First-principles data

PtNi2CuTi4 in P4mm by MACE-MPA-0 (machine-learned potential) (remark: without LO-TO splitting) -> highest-frequency Γ mode without LO–TO splitting 251 1/cm
Ba2Rh3Sn5 in Ibam by r2SCAN -> ρλ product along the least favorable axis 35.6 ×10⁻¹⁶ Ω m²
D03-ordered triiron aluminide by r2SCAN -> main Raman peak position 182 1/cm
BiRbCs in No. 160 by r2SCAN+rVV10 shifted to the HSE06 gap -> calculated optical absorption onset relative to Eg 0.23 eV, direct absorption onset at α = 10 μm⁻¹ 1.76 eV, α_dir(589 nm) 26 per μm, ideal solar cell efficiency η (thickness L = 0.5 μm, direct absorption) 9.6 %
MoP2O7 in No. 5 by r2SCAN+U -> density 3.71 g/cm³, ΔE vs. competing phases 20 meV atom⁻¹
Ag2FeSiS4 in Pc, at 300 K by r2SCAN -> phonon thermal conductivity (κph) 0.62 W/m-K, monoisotopic lattice thermal conductivity 0.62 W/m-K, lattice thermal conductivity including grain-boundary scattering (100 nm grains) 0.49 W/m-K, thermal diffusivity of the lattice 0.35 mm²/s, heat capacity at constant volume (Cv) 1.77 MJ/(m³ K), heat-capacity-weighted anharmonic phonon linewidth as a percentage of frequency 4.4
SnLa2S5 in No. 55 by r2SCAN -> directionally averaged high-frequency permittivity 9.84
ordered SnS1.5Te0.5 in No. 156, Br_S (site 3 of 6), 1/18 substitution by PET-OMAD-S (machine-learned potential) (remark: doubtful: it includes the strain energy of another functional's geometry) -> energy of substitution -0.2 eV
PVS4 in No. 2, neutral S_i, 36-atom supercell by rVV10 (remark: doubtful) -> average DOS within approximately ±0.4 eV of the Fermi level 0.321 states/eV per atom, net spin magnetic moment per cell 0.020 Bohr magnetons, max. atomic spin moment ms 1.110 Bohr magnetons
hcp Cd in P63/mmc, (10-10) surface by r2SCAN+rVV10 -> surface energy 0.8 J/m²; vs expt.: Cd (phase not stated): mean surface energy 0.675 J/m² (563 to 573 K)
Li2O(111) (Fm-3m) on Ca3AsN(110) (Pnma) by r2SCAN+rVV10 -> work of separation per unit area 0.923 J/m², d_min (film–substrate) 1.91 angstrom, interface dipole potential -0.184 eV
HgPbF4 in No. 140 by r2SCAN -> energy above the convex hull 2 meV atom⁻¹, cohesive energy 3.22 eV/atom, density 8.44 g/cm³, ΔEf with SOC -2.014 eV/atom
ScNb2MoC3H in No. 156 by r2SCAN -> volume per atom 11 Å^3/atom
AlBeNd3Se3S4 in No. 186 by r2SCAN -> high-frequency dielectric constant ε∞ (r2SCAN) 6.56
SnAlAgSe4 in No. 82 by r2SCAN+rVV10 -> E_f -0.6 eV/atom
Chevrel-phase Mo3Te4, temperature: 300 by Boltzmann equation in PET-MAD, on a structure that the potential relaxed and DFT didn't (remark: without scattering by electrons; metallic, and in good metals electrons carry most of the heat; the lattice part leaves out scattering by electrons, so may be too high) -> mean LTC at room temperature (phonon Boltzmann equation, machine-learned force field) 3.00 W/m-K, largest eigenvalue of the κl tensor at room temperature (MLIP + BTE) 3.35 W/m-K, phonon thermal conductivity κph in the direction where it is lowest, from the Boltzmann equation with an ML potential at room temperature 2.82 W/m-K, ratio of maximum to minimum directional lattice thermal conductivity at room temperature from the Boltzmann transport equation with a machine learning interatomic potential 1.19, average isotopically pure lattice thermal conductivity at room temperature (BTE, machine-learning potential) 3.01 W/m-K, MLIP lattice thermal conductivity in the a direction at room temperature from the phonon BTE 2.82 W/m-K
Sn2PoS6 in No. 162, Mössbauer signal from 119Sn nuclei by r2SCAN+rVV10 -> isomeric shift of Sn referred to CaSnO3 or SnO2 1.10 mm/s, Sn quadrupole splitting -0.10 mm/s, principal component of the electric field gradient at the tin site 1.19 ×10²¹ V/m², EFG asymmetry parameter η at the Sn site 0.00
ordered Hf0.5Zr0.5S0.5Se1.5 in No. 6 by r2SCAN+D3(BJ) -> E_f -1.6 eV/atom
NiBaAs2 in No. 42 by r2SCAN -> plasma energy ħω_p 3.21 eV, rms electron group velocity at EF 4.36 ×10⁵ m/s, interconnect figure of merit ρλ 21.8 ×10⁻¹⁶ Ω m², min. plasma freq. 0.86 eV, highest plasma frequency ωp in any direction 3.94 eV, ρ0λ along the best axis 14.9 ×10⁻¹⁶ Ω m²
ordered TiPtAuIn0.5Al0.5 in No. 115 by LDA -> calculated VBM–CBM gap 0.0 eV
NaTaN2 in R-3m by HSE06 -> calculated VBM–CBM gap 2.2 eV
CsCuGeSe3 in P4212 by HSE06 -> E_f -0.7 eV/atom
SnRuU in No. 189 by r2SCAN (remark: metallic, and in good metals electrons carry most of the heat) -> bulk/shear modulus ratio 2.84, vl 4.03 km/s, transverse speed of sound 1.97 km/s, mean acoustic wave velocity 2.22 km/s, TD 240 K, theoretical minimum κL 0.59 W/m-K
Ta2Nb5Co6 in R-3m by r2SCAN -> density 10.5 g/cm³